First-principles data

formula  space group  functional  result
AlSiSb  P3m1  MACE-MPA-0 (machine-learned potential)  unit-cell volume 159.5 Å³; number of atoms in the cell 6
monoclinic Tl2Cr2GeS6  No. 12  DFT (r2SCAN)  unit cell volume (Z = 2) 487.1 Å³; volume per atom 22.14 Å³
cubic RbSnI3  -  DFT (r2SCAN)  conventional cell volume 241.2 Å³; number of formula units Z 1
trigonal W2TiSi2C5  No. 156  PET-OMat-S (machine-learned potential)  unit cell volume 120.6 Å³; number of atoms in the cell 10
MnP-type PdGe  Pnma  DFT-PBEsol  unit-cell volume (Z = 4) 126.6 Å³; volume per atom 15.82 Å³
parawollastonite-type CdSiO3  -  vdW-DF-cx  volume of the unit cell (Z = 12) 765.0 Å³
rhombohedral PbTi(BO3)2  No. 148  DFT (r2SCAN)  cell volume (hexagonal axes, 30 atoms) 342.3 Å³; volume per atom 11.41 Å³
Cr4Ga  I4/m  DFT (r2SCAN)  volume of the conventional unit cell (10 atoms) 117.9 Å³; volume per atom 11.79 Å³
Sr3CaBr8  I4/mmm  DFT-PBEsol  cell volume V 758.9 Å³; number of formula units Z 2
Cu2HgSnSe2Te2  Fmm2  SevenNet-0 (machine-learned potential)  conventional cell volume (32 atoms) 910.5 Å³
orthorhombic SrCaAuN  No. 63  DFT-PBEsol  unit cell volume (Z = 4) 335.8 Å³; volume per atom 20.99 Å³
hexagonal Nb2IrAl3  No. 194  DFT-PBEsol  unit cell volume (12 atoms) 183.2 Å³; volume per atom 15.26 Å³
Mg47Zn6RuN36  P-6  DFT (r2SCAN)  volume of the conventional unit cell (Z = 1) 1115 Å³; volume per atom 12.39 Å³
cubic KMgBO3  No. 198  DFT (r2SCAN)  cell volume V (Z = 4) 316.3 Å³; volume per atom 13.18 Å³
SrSiAsP  I212121  PET-OMat-S (machine-learned potential)  volume of the conventional unit cell (Z = 4) 393.4 Å³; volume per atom 24.59 Å³
Au2MgSiTe4  I-4  hybrid DFT (HSE06)  cell volume V 487.6 Å³; number of formula units Z 2
monoclinic TaNbN  No. 8  rev-vdW-DF2  cell volume 241.8 Å³; number of formula units Z 6
cubic Li2PdH6  No. 225  DFT (LDA)  cell volume 270.4 Å³; number of formula units Z 4; volume per atom 7.512 Å³
Cs3Bi  Fm-3m  r2SCAN+rVV10  unit cell volume (Z = 4) 783.2 Å³
tetragonal NaCu2VS4  No. 111  SCAN  unit cell volume 193.7 Å³; number of formula units Z 1
tetragonal Cs2Rb2KF5  No. 84  DFT (r2SCAN)  volume of the conventional unit cell (20 atoms) 472.0 Å³; volume per atom 23.60 Å³
orthorhombic ZrVSi2  No. 47  PET-MAD-S 1.6 (machine-learned potential)  unit cell volume (4 atoms) 62.14 Å³
monoclinic Cu2In3Bi2  No. 12  PET-MAD-S 1.6 (machine-learned potential)  unit cell volume 326.5 Å³; number of atoms in the cell 14
orthorhombic Cd3Zn3C2Se2  No. 35  DFT-PBE  unit cell volume (20 atoms) 381.6 Å³
Ge2S3Se  Cm  HSE06+D3(BJ)  conventional cell volume 306.1 Å³; number of formula units Z 2
rhombohedral In4P2AsBi  No. 160  GFN1-xTB (tight binding)  conventional cell volume (hexagonal axes) 725.0 Å³; number of formula units Z 3
orthorhombic Sr8ZnAg  No. 65  hybrid DFT (HSE06)  unit-cell volume 919.5 Å³; number of formula units Z 2
cubic AgAl5S8  No. 216  PET-MAD-S 1.6 (machine-learned potential)  cell volume 1036 Å³; number of atoms in the cell 56; volume per atom 18.50 Å³
Na3CuFe2O6  P-3m1  r2SCAN+U  cell volume (12 atoms) 125.0 Å³; volume per atom 10.42 Å³
tetragonal CsCd4As3  No. 123  SCAN+rVV10  volume of the conventional unit cell 218.2 Å³; number of atoms in the cell 8; volume per atom 27.28 Å³
trigonal AgBaGaF6  No. 149  DFT-PBE  cell volume 160.1 Å³; number of formula units Z 1; volume per atom 17.78 Å³
trigonal Mo4As3S8  No. 147  vdW-DF-cx  conventional cell volume (30 atoms) 594.9 Å³; volume per atom 19.83 Å³